Computed values

| Formula | Space group | Method | E_form [eV atom⁻¹] |
|---|---|---|---|
| Sn2BiTaO6 | Amm2 | DFT (r2SCAN) | -1.79 |
| Cs2CuAuCl6 | I4/mmm | hybrid DFT (HSE06) | -1.21 |
| NaCoMn2O6 | Cm | DFT (PBE) | -1.51 |
| CuPSe | C2/c | r2SCANh | -0.20 |